Q: What does revPBE+D3(BJ) give for hexagonal cadmium(II) telluride?
A: The unit cell volume (Z = 2) is 135.3 Å³ and the volume per atom is 33.83 Å³.

Task: estimate the PET-OMat-S (machine-learned potential) result for NaLiMgMn3O8 (R3m).
Answer: unit cell volume (hexagonal axes, 42 atoms) 461.2 Å³

Q: What does r²SCAN+rVV10 give for ZrTi3O (Pm-3m)?
A: The unit cell volume is 75.81 Å³ and the number of atoms in the cell is 5.

Task: estimate the r²SCAN result for disodium hexachloropalladate (R-3).
Answer: unit cell volume (hexagonal axes, Z = 3) 652.0 Å³